DFT results

| compound | space group | method | result |
|---|---|---|---|
| A15 Mo3Ge | - | vdW-DF-cx | unit cell volume (Z = 2) 118.3 Å³; volume per atom 14.79 Å³ |
| Sn3Nb4O16 | C2/m | HSE06 | unit cell volume (Z = 2) 566.3 Å³ |
| Mg3TeSe2 | Cmc21 | MACE-MPA-0 (machine-learned potential) | unit cell volume 702.6 Å³; number of atoms in the cell 24 |
| full-Heusler HfNi2Sn | - | r2SCAN | unit cell volume (Z = 4) 240.8 Å³ |